Calculated properties

| Formula | Space group | Method | Wire-grid polarizer extinction ratio at 365 nm [dB] | TM transmittance of the wire-grid polarizer at 365 nm [%] |
|---|---|---|---|---|
| Ca₂N | R3̄m | Meep, on r2SCAN | 14.7 | 67 |